* AlZn$_{3}$La$_{2}$ in Fmmm, no. 69: DFT (r2SCAN) Drude plasma energy ħΩ_p 2.70 eV, root mean square (RMS) electron velocity on the Fermi surface 3.01 ×10⁵ m/s, interconnect figure of merit ρλ 22.5 ×10⁻¹⁶ Ω m², ω$_{p}$,min 2.65 eV, ω$_{p}$,max 2.79 eV, resistivity scaling figure of merit ρλ for the best axis 20.5 ×10⁻¹⁶ Ω m²
* GaAuNb$_{2}$ in P4/mmm, no. 123: DFT (r2SCAN) EFG V$_{zz}$ (Nb) -4.25 ×10²¹ V/m², asymmetry parameter η of the Nb EFG tensor 0.32, unsigned quadrupole coupling constant (QCC) of Nb 32.9 MHz, highest nuclear quadrupole resonance frequency of niobium 5.44 MHz, EFG V$_{zz}$ (Ga) -8.51 ×10²¹ V/m², asymmetry parameter η of the Ga EFG tensor 0.00
* SnTe2 in I4/mmm: r2SCAN+rVV10 calculated electronic band gap 0.0 eV
* SnFeLaSrO$_{6}$ in Pc, no. 7: r2SCAN+U ω$_{max}$ 703 cm-1, highest LO phonon frequency at Γ 703 cm-1, mean phonon frequency 308 cm-1, Debye temperature Θ$_{D}$ based on the mean phonon frequency ⟨ω⟩ 590 K, largest frequency gap in the phonon band structure 58 cm-1, zero-point energy 57.2 meV/atom
* Mo$_{4}$Y$_{2}$O$_{15}$ (010) in P2$_{1}$/c, no. 14, top layer O, then O, O, Mo, O and O: DFT (r2SCAN) calculated band gap energy at the crystal face 3.52 eV
* corundum-type Ti2O3 in R-3c: PBEsol+DMFT at 600 K with a fixed double counting spectral weight on magnetic ions normalised to the total at the poorer edge of the DMFT energy gap, assigned 0 if there is no gap or a broad band sets it 0.00 %
* Al$_{2}$CaSiO$_{6}$ in P2/c, no. 13: DFT (r2SCAN) mean Bader atomic volume of calcium 11.3 Å³, mean Bader atomic volume of aluminum 3.4 Å³, mean Bader atomic volume of silicon 2.7 Å³, mean Bader atomic volume of oxygen 14.1 Å³
* OsTaSb (110) in F-43m, no. 216, 6.5 Å thick layer: r2SCAN+SOC calculated electronic band gap 0.0 eV
* ZnGa$_{2}$S$_{4}$ (zinc thiogallate) in P-42m, no. 111, S$_{i}$: r2SCAN with HSE06 band edges zero-phonon energy for electron capture at a centre of charge +1 2.42 eV, reorganization energy for electron capture by the q = +1 defect 0.33 eV, mean phonon energy E$_{ph}$ for capture of an electron by the +1 charge state 45 meV, lower-bound estimate of the Huang–Rhys parameter S for electron trapping in charge state +1 7.4, classical nonradiative multiphonon (NMP) barrier for electron capture in charge state +1 3.24 eV, free-to-bound emission peak (radiative electron capture, initial q = +1) 2.08 eV
* C$_{12}$H$_{19}$BiN$_{2}$O$_{4}$S in Pc, no. 7: r2SCAN+rVV10 elastic tensor component C$_{44}$ 4.5 GPa, elastic tensor component C$_{55}$ 3.7 GPa, elastic tensor component C$_{66}$ 1.7 GPa, elastic tensor component C$_{15}$ 3.7 GPa, elastic tensor component C$_{25}$ 0.1 GPa, elastic tensor component C$_{35}$ 0.4 GPa
* RuAs (ruthenium arsenide) in Pnma, no. 62, (011) surface plane: DFT (r2SCAN) (remark: on (011), next to Ru) dissociation barrier of adsorbed H$_{2}$ (r2SCAN) 0.06 eV, transition-state (TS) energy for H$_{2}$ splitting at the r2SCAN level -0.35 eV, energy of dissociatively adsorbed H$_{2}$ with adjacent fragments, using the r²SCAN functional -0.35 eV
* TiCr$_{2}$Li$_{3}$S$_{6}$ in C2/m, no. 12: DFT (r2SCAN) largest on-site spin moment (sphere-integrated) 2.72 Bohr magnetons